First-principles data

Compound; Symmetry; Method; Result
In2TeSe; P4/mmm, tetragonal; DFT-r2SCAN; "unit cell volume 111.2 Å³; number of formula units Z 1; volume per atom 27.81 Å³"
rhombohedral tungsten disulfide; -; vdW-DF3-opt2; "unit cell volume (hexagonal axes, 9 atoms) 160.7 Å³; volume per atom 17.85 Å³"